DFT results

Formula  Space group  Theory  Result
Rh3PtPbSb3  P3m1  r2SCAN meta-GGA  volume of the conventional unit cell 159.0 Å³; number of formula units Z 1
LiKI2Br6  P1, #1  r²SCAN+rVV10  volume of the conventional unit cell 337.5 Å³; number of formula units Z 1; volume per atom 33.75 Å³
LaOCl  P4/nmm  PET-OMat-S (machine-learned potential)  volume of the conventional unit cell (6 atoms) 119.1 Å³
antifluorite sodium telluride  -  revPBE+D3  volume of the conventional unit cell 364.4 Å³; number of formula units Z 4
FeS  R-3m  DFT (PBEsol)  volume of the conventional unit cell (hexagonal axes, Z = 3) 78.50 Å³
zinc tungstate  P2/c, #13  PET-OMAD-S (machine-learned potential)  volume of the conventional unit cell 131.3 Å³; number of formula units Z 2
Al4In2PSb5  Cm, #8  HSE06 hybrid DFT  volume of the conventional unit cell 708.9 Å³; number of formula units Z 2
Sn2Co4MnTi  P4/nmm, #129  SevenNet-0 (machine-learned potential)  volume of the conventional unit cell (Z = 2) 220.7 Å³
GaZnTiZr  I-4m2, #119  r2SCAN meta-GGA  volume of the conventional unit cell 135.3 Å³; number of atoms in the cell 8
Zn2HgCdSe4  Pm, #6  DFT (PBEsol)  volume of the conventional unit cell 202.4 Å³; number of atoms in the cell 8; volume per atom 25.29 Å³
silver tetrathiophosphate  I-42m, #121  SCAN+rVV10  volume of the conventional unit cell (16 atoms) 337.9 Å³; volume per atom 21.12 Å³
Al2La6CO  Fm-3m, #225  PET-OMAD-S (machine-learned potential)  volume of the conventional unit cell 1050 Å³; number of atoms in the cell 40
gadolinium diboride  P6/mmm, #191  r2SCAN meta-GGA  volume of the conventional unit cell (3 atoms) 37.32 Å³
Pb4Se2STe  Cmmm  revM06  volume of the conventional unit cell (16 atoms) 487.1 Å³
Ti3MoSi2Ge2  Pmm2, #25  r2SCAN meta-GGA  volume of the conventional unit cell (8 atoms) 123.0 Å³; volume per atom 15.37 Å³
Ti5Mg  P-6m2, #187  EAM (force field)  volume of the conventional unit cell 111.4 Å³; number of atoms in the cell 6; volume per atom 18.57 Å³
LaAgSb2  I4/mmm  r²SCAN+rVV10  volume of the conventional unit cell 422.9 Å³; number of formula units Z 4
Cd8Rb2As5P  Pm, #6  SevenNet-l3i5 (machine-learned potential)  volume of the conventional unit cell 450.5 Å³; number of formula units Z 1; volume per atom 28.16 Å³
PaCsN2  I-42d, #122  r2SCAN meta-GGA  volume of the conventional unit cell 407.4 Å³; number of atoms in the cell 16
VZn4Li3O8  C2/m, #12  PBE+U  volume of the conventional unit cell 309.8 Å³; number of formula units Z 2
Mn4Y3CaSrK3O16  Pm, #6  r2SCAN meta-GGA  volume of the conventional unit cell 347.2 Å³; number of formula units Z 1; volume per atom 12.40 Å³
theta-TaN  P-6m2  MACE-MPA-0 (machine-learned potential)  volume of the conventional unit cell 21.71 Å³; number of atoms in the cell 2
Y2OSeF2  R-3m, #166  HSE06 hybrid DFT  volume of the conventional unit cell (hexagonal axes, Z = 6) 559.9 Å³; volume per atom 15.55 Å³
ordered Hf0.5Zr2.5N2  C2/m, #12  r2SCAN meta-GGA  volume of the conventional unit cell 289.4 Å³; number of atoms in the cell 20; volume per atom 14.47 Å³
zincblende boron phosphide  -  SevenNet-0+D3(BJ) (machine-learned potential)  volume of the conventional unit cell 90.82 Å³; number of atoms in the cell 8; volume per atom 11.35 Å³
Co2VSi6  P-3m1, #164  MACE-MPA-0 (machine-learned potential)  volume of the conventional unit cell 123.4 Å³; number of atoms in the cell 9; volume per atom 13.71 Å³
rutile CrO2  P42/mnm  SCAN  volume of the conventional unit cell 56.28 Å³; number of atoms in the cell 6; volume per atom 9.380 Å³
CuIrWTi  P4mm, #99  r²SCAN+SOC  volume of the conventional unit cell 57.97 Å³; number of formula units Z 1
AlIn5Sb6  Pm, #6  HSE06 hybrid DFT  volume of the conventional unit cell (Z = 1) 408.0 Å³; volume per atom 34.00 Å³
yttrium tantalate  I-4m2, #119  SCAN+rVV10  volume of the conventional unit cell (12 atoms) 175.0 Å³; volume per atom 14.58 Å³
lautite (CuAsS)  -  PET-OMAD-S (machine-learned potential)  volume of the conventional unit cell 226.9 Å³; number of atoms in the cell 12
VP2O7  I2_12_12_1, #24  r²SCAN+U  volume of the conventional unit cell 514.8 Å³; number of formula units Z 4